First-principles data

r²SCAN run on Nb₅Mn₃ (P4/mmm) finished: magnetic moment = 0.00 μB/formula unit
r²SCAN run on Mn2Pt5Zn (P4mm) finished: net moment = 0.00 μB per formula unit
r²SCAN run on ScAg₅ (C2/m) finished: net magnetic moment per formula unit = 0.00 μB
BEEF-vdW run on CrTa₂Se₄ (C2/m) (remark: other calculations of this phase find no net moment) finished: magnetic moment = 3.31 μB/formula unit
GGA-PBEsol run on Sr₂MgCd₂ (Immm) finished: net magnetic moment = 0.00 μB/formula unit
r²SCAN run on La2Mn3RhP4 (P-4m2) (remark: the magnetic order is undecided) finished: net moment = 3.75 μB per formula unit
r²SCAN run on Na₆MnO₅ (I4mm) (remark: another spin order may be lower) finished: total magnetic moment = 3.0 μB per formula unit
revPBE+D3 run on Cr2SiO4 (Fddd) (remark: D3 may have made this false; in its own antiferromagnetic order) finished: total magnetic moment = 0.00 μB per formula unit
r²SCAN run on chalcopyrite AgFeSe2 (I-42d) finished: magnetic moment = 0.00 μB/formula unit
GGA-PBEsol run on ScMnCo4Al2 (P4/mmm) finished: magnetic moment per formula unit = 4.02 μB
r²SCAN run on r-BS finished: magnetic moment per formula unit = 0.00 μB
r²SCAN run on LiBH₄ (P6₃) finished: total magnetic moment = 0.00 μB per formula unit
HSE run on Bi2GeO5 (Cmc21) finished: net magnetic moment = 0.00 μB per formula unit
r2SCAN+U run on ZnNi₃F₈ (R3̄) (remark: the magnetic order is undecided) finished: magnetic moment per formula unit = 2.00 μB
GGA-PBE run on Li2SiO3 (C2/m) finished: total magnetic moment per formula unit = 0.00 μB
PBE+U run on BaEuCuSi₃ (Fddd) finished: magnetic moment = 0.00 μB/formula unit
BEEF-vdW run on Mn3Co5Ni2 (P4/mmm) (remark: not the ground state) finished: total magnetic moment = 10.48 μB/formula unit
r2SCAN+U run on NiSnWO₆ (P312) finished: net moment per formula unit = 0.00 μB
r²SCAN run on LaGaTeO₆ (P3̄1c) finished: net magnetic moment per formula unit = 0.00 μB
r²SCAN run on Mg2InGa4 (Imm2) finished: total magnetic moment = 0.00 μB per formula unit
HSE run on LiSr₈Cu₁₅O₁₆ (C2/m) finished: net moment = 0.00 μB per formula unit
r²SCAN run on Lu₃Rh₄Ge₄ (Immm) finished: total magnetic moment per formula unit = 0.00 μB
rev-vdW-DF2 run on Mn2GeBr6 (P-31c) (remark: another spin order may be lower) finished: total spin moment = 10.00 μB per formula unit
r²SCAN run on ReBe₃ (Pm3̄m) finished: net moment = 0.00 μB/formula unit
optB86b-vdW run on Mn3Ta2O8 (I41/a) (remark: in its own antiferromagnetic order) finished: magnetic moment = 0.00 μB per formula unit
GGA-PBE run on W₂IrB₂ (Immm) finished: net moment per formula unit = 0.00 μB
GGA-PBEsol run on NdMnOTe2 (C2/m) (remark: another spin order may be lower) finished: total spin moment per formula unit = 6.90 μB
optB88-vdW run on FeTl2 (I41/amd) (remark: another spin order may be lower) finished: net moment = 2.23 μB per formula unit
r²SCAN run on OsAs₂P₂ (P2₁/c) finished: total spin moment = 0.00 μB/formula unit
r2SCAN+rVV10 run on CrP₂N₅ (Pbam) finished: net magnetic moment per formula unit = 1.00 μB
r²SCAN run on Co2Ru5 (Cmc21) (remark: the magnetic order is undecided) finished: magnetic moment = 3.93 μB/formula unit
r²SCAN run on Fe₃Co (R3̄m) finished: magnetic moment per formula unit = 9.8 μB